Calculated properties

Ca2AgSn3 intermetallic (Cm, no. 8); DFT-r2SCAN; states at Fermi level with spin-orbit coupling 0.40 per eV per atom